Simulation summary

InPSb (18.75% Sb)–AlAsSb (68.75% Sb) heterointerface (substrate: InP0.8125Sb0.1875(001)) by HSE06+SOC => ΔEc (AlAs0.3125Sb0.6875 relative to InP0.8125Sb0.1875) 0.827 eV, ΔEv (InP0.8125Sb0.1875 relative to AlAs0.3125Sb0.6875) -0.141 eV, calculated energy gap of InP0.8125Sb0.1875 0.810 eV, calculated energy gap of AlAs0.3125Sb0.6875 1.496 eV
Y2Pd4Zn5 (Fmmm, #69) by r²SCAN => imaginary part of the interband dielectric function at 0.5 eV 113, imaginary part of the interband dielectric function at 0.75 eV 45, imaginary part of the interband dielectric function at 1 eV 26, imaginary part of the interband dielectric function at 1.25 eV 25, imaginary part of the interband dielectric function at 1.5 eV 20, imaginary part of the interband dielectric function at 2 eV 13
La2Ti3O9 (C2/m, #12), p-type conduction by HSE06+SOC => max. power factor/τ (T = 300 K) 24 ×10¹⁰ W/(m K² s), max. power factor/τ (T = 600 K) 40 ×10¹⁰ W/(m K² s), max. power factor/τ (T = 900 K) 48 ×10¹⁰ W/(m K² s)
Fm-3m YH2 (110)/F-43m CdS (110) by r²SCAN+rVV10 (remark: this method failed a lab check: work of separation) => work of separation 1.21 J m-2
NiBiTe (Pmn21), Cu substituting for Ni, 1 in 8 by optB86b-vdW => near-Fermi-level density of states (DOS, window half-width ≈ 0.4 eV) 0.511 states/eV per atom
La3Ga4Si4 (C2/m, #12) by r²SCAN => ΔEf -0.56 eV atom⁻¹
CsSb2Cl7 (P-1, #2) by r²SCAN+rVV10 => cell volume per atom 30.7 A^3/atom
MgAu2O4 (I41/a) by HSE06 => calculated VBM–CBM gap 3.10 eV
PbScO2F (P4mm, #99) by r²SCAN => in-plane (ab) electron effective mass 0.44 m_e, electron m* (∥ c) 0.32 m_e
Zr2Fe2Ga (P4/mbm, #127) by r²SCAN => mean-field transition temperature TMF 1320 K, paramagnetic Curie–Weiss temperature 1320 K, magnon bandwidth 751 meV
MgNi2O4 (P-1) by r²SCAN+U => AFM–PM transition temperature TN 27 K, mean-field transition temperature TMF 55 K, paramagnetic Curie–Weiss temperature 16 K, magnon bandwidth 33 meV, spin-wave velocity along the fastest direction 2.7 km/s, velocity of the slowest spin waves 0.65 km/s
CuNbS3 (Pnma, #62), vanadium substitutional on Nb by r²SCAN with HSE06 band edges => zero-phonon transition energy for hole capture by the q = -1 defect 0.73 eV, E_rel (h⁺ capture at q = -1) 0.17 eV, avg. phonon energy (h⁺ capture at q = -1) 34 meV, lower limit on the Huang–Rhys factor for hole capture by a center of charge -1 5.0, classical hole capture barrier from the configuration coordinate diagram (initial charge -1) 0.46 eV, emission peak energy for radiative hole capture in charge state -1 0.56 eV